Simulation summary

Task: estimate the PBE+U result for EuMoBC (Pnma).
Answer: conventional cell volume (Z = 4) 249.1 Å³

Q: What does r2SCAN+U give for IrMoO4 (P2/c)?
A: The cell volume (Z = 2) is 131.8 Å³ and the volume per atom is 10.98 Å³.